First-principles data

1. GeHf3N2 (space group P6_3/mmc): DFT (r2SCAN) worst-axis resistivity scaling figure of merit ρ0 × λ 16.4 ×10⁻¹⁶ Ω m²